Simulation summary

[rSCAN] Al2 Mn1 (P6/mmm) (remark: not the ground state): total spin moment per formula unit = 3.14 μB
[vdW-DF2] Mn1 Pd1 S2 (R-3m) (remark: other calculations of this phase find no net moment): magnetic moment per formula unit = 2.84 μB